Calculated properties

We ran DFT-PBEsol on BaMgGa3 in F222 and found that its mean atomic volume is 23.0 Å³ per atom.